Simulation summary

formula  symmetry  method  width of the photon-energy range with hyperbolic dispersion [eV]  avg. Im ε_inter for λ from 800 to 2500 nm
Al4 Ca2 Pd3 Zn1  P4̄m2, No. 115  r2SCAN  0.00  44
Au1 Pt1 Sr1  Imma, No. 74  r2SCAN  0.00  41
Sc2PdAl3  P63/mmc  r2SCAN  0.00  40
Ga1 Ni2 Zn1  P4/mmm, No. 123  r2SCAN  0.00  10